Simulation summary

compound & space group & method & remark & result \\
\hline
Pb$_{3}$SnTe$_{2}$S$_{2}$ & P4/mmm & PBE & - & volume of the unit cell (8 atoms) 248.4 Å³ \\
NdOF & P$\bar{6}$2m & r²SCAN+rVV10 & - & volume of the unit cell 121.6 Å³; number of formula units Z 3 \\
Rh2FeSb & I4/mmm & HSE06 & - & volume of the unit cell (8 atoms) 119.2 Å³ \\
RbNaTa2O6 & P4/mmm & r2SCAN & - & volume of the unit cell 126.8 Å³; number of formula units Z 1 \\
Zn2ScAl3O8 & R-3m & PBEsol & - & volume of the unit cell (hexagonal axes) 422.0 Å³; number of formula units Z 3; volume per atom 10.05 Å³ \\
LiBe3NOF8 & R3 & r²SCAN+D3 & - & volume of the unit cell (hexagonal axes) 1901 Å³; number of formula units Z 9 \\
CaBiS$_{2}$Br & C2/m & MACE-MPA-0 (machine-learned potential) & - & volume of the unit cell (Z = 4) 564.2 Å³ \\
wurtzite InSb & P6$_{3}$mc & r²SCAN+SOC & - & volume of the unit cell 141.0 Å³; number of formula units Z 2 \\
CaTe & I$\bar{4}$m2 & r²SCAN+rVV10 & - & volume of the unit cell (4 atoms) 149.2 Å³ \\
ordered Hf$_{0.5}$Ti$_{0.5}$O$_{2}$ & Pmc2$_{1}$ & MACE-MPA-0+D3(BJ) (machine-learned potential) & doubtful & volume of the unit cell 226.9 Å³; number of atoms in the cell 12 \\
HgCdZn(SH)S$_{2}$Cl & P2$_{1}$/m & HSE06+D3 & - & volume of the unit cell 347.7 Å³; number of atoms in the cell 16; volume per atom 21.73 Å³ \\
CrCo & P4/mmm & r2SCAN & - & volume of the unit cell (2 atoms) 23.76 Å³; volume per atom 11.88 Å³ \\
NiHfF$_{6}$ & Fm$\bar{3}$m & HSE06 & - & volume of the unit cell (32 atoms) 513.6 Å³; volume per atom 16.05 Å³ \\
CdZn$_{3}$Se$_{3}$Te & Cm & PET-OMAD-S (machine-learned potential) & - & volume of the unit cell 402.4 Å³; number of formula units Z 2; volume per atom 25.15 Å³ \\
Ni$_{7}$SbAs$_{2}$ & I4/mmm & r2SCAN & - & volume of the unit cell 259.0 Å³; number of formula units Z 2 \\
AgIn$_{3}$Sb$_{2}$Se$_{2}$ & P$\bar{4}$m2 & r2SCAN & - & volume of the unit cell (Z = 1) 252.8 Å³; volume per atom 31.61 Å³ \\
Ni$_{8}$LiCu$_{3}$ & P$\bar{3}$m1 & r2SCAN & - & volume of the unit cell 129.1 Å³; number of atoms in the cell 12 \\
tetragonal BaO$_{2}$ & I4/mmm & MACE-MPA-0 (machine-learned potential) & - & volume of the unit cell 104.4 Å³; number of atoms in the cell 6 \\
K$_{2}$CdSnS$_{4}$ & I$\bar{4}$ & PBEsol & - & volume of the unit cell 450.8 Å³; number of formula units Z 2 \\
La2Ge2Te & R-3m & PBEsol & - & volume of the unit cell (hexagonal axes, Z = 3) 405.9 Å³ \\
BaAu11Ga & C2/m & r2SCAN & - & volume of the unit cell (Z = 2) 510.4 Å³ \\
In$_{5}$AsP$_{3}$Sb & P1 & PBEsol & - & volume of the unit cell 273.9 Å³; number of formula units Z 1 \\
LiCr$_{2}$F$_{6}$ & P4$_{2}$/mnm & r2SCAN & - & volume of the unit cell 202.7 Å³; number of formula units Z 2 \\
Li7Rh5Ir2B4 & Amm2 & r2SCAN & - & volume of the unit cell (36 atoms) 445.3 Å³ \\